Computed values

We ran PBEsol on HSE06 bands + SOC on n-type conduction in chalcopyrite-type CuPN2 and found that its charge-carrier drift mobility μ at a temperature of 300 K is 700 cm2/V·s, its weighted mobility (T = 300 K) is 170 cm2/V·s, its diffusion constant at 300 K is 18 cm²/s, its τ_m(300 K) is 160 fs, its acoustic phonon contribution to resistivity (to the nearest 5%) is 5 and its conductivity mass (300 K) is 0.39 m_e.